DFT results

Compound; Symmetry; Theory; Cr orbital magnetic moment (spin quantization axis along c) [μ_B]; Cr orbital moment for magnetization along the a axis [μ_B]
tetragonal Ba2CaCr2O6 (barium calcium chromium oxide); I4/mmm; r2SCAN+SOC; -0.025; -0.028